DFT results

## VHgBr4 [C2/m]
r²SCAN+rVV10 results
remark: not the ground state
largest spin moment on one atom: 2.631 μB

## KTl2MoF6 [Fm-3m, no. 225]
r²SCAN+U results
energy of formation: -2.52 eV per atom